Simulation summary

Within DFT-PBEsol, Sn3GeSe4 (R3m) is found to have a unit-cell volume (hexagonal axes) of 619.7 Å³ and a number of formula units Z of 3.
NaAlSe₂ (I4/mcm, No. 140) was studied in DFT-r2SCAN, where its unit cell volume (Z = 4) equals 369.7 Å³.
Within r2SCANh+SOC, MgLaCuP₂ (P3m1, No. 156) is found to have a unit cell volume (Z = 1) of 103.2 Å³.
hexagonal La₂O₃ was studied in DFT-PBEsol, where its unit-cell volume (5 atoms) equals 80.03 Å³.
CoAlCl6 (C2) was studied in optB88-vdW, where its volume of the conventional unit cell equals 330.6 Å³ and its number of formula units Z equals 2.
K2NaCu2Cl6 (C2/m) was studied in r2SCAN+rVV10, where its volume of the conventional unit cell (22 atoms) equals 566.9 Å³.
hexagonal ZrO was studied in PET-MAD-S 1.6 (machine-learned potential), where its unit cell volume (6 atoms) equals 77.84 Å³ and its volume per atom equals 12.97 Å³.
C₁₇H₂₂B₁₀ (P-1, No. 2) was studied in optPBE-vdW, where its volume of the unit cell equals 914.7 Å³ and its number of atoms in the cell equals 98.
Sr2YO3 (C2/m) was studied in DFT-HSE06, where its unit cell volume equals 188.1 Å³, its number of formula units Z equals 2 and its volume per atom equals 15.68 Å³.
Within BEEF-vdW, anti-CdI2-type Ti2O (P-3m1) is found to have a volume of the unit cell of 37.11 Å³ and a number of atoms in the cell of 3.
Y₃V₄O₁₂ (P2₁, No. 4) was studied in DFT-r2SCAN, where its volume of the unit cell (Z = 2) equals 428.3 Å³.
Within TM, CsScS2 (P63/mmc) is found to have a cell volume V (Z = 2) of 203.0 Å³.
SnGe₃ (Imm2, No. 44) was studied in MACE-MPA-0 (machine-learned potential), where its unit cell volume equals 420.9 Å³, its number of formula units Z equals 4 and its volume per atom equals 26.30 Å³.
NaSrSn2P2 (P4mm) was studied in r2SCAN+rVV10, where its unit-cell volume (6 atoms) equals 164.9 Å³.
rock-salt AgBr was studied in DFT-PBEsol, where its unit cell volume (Z = 4) equals 182.6 Å³.
KNbTeO₆ (Pnma, No. 62) was studied in r2SCANh, where its unit cell volume equals 539.3 Å³ and its number of formula units Z equals 4.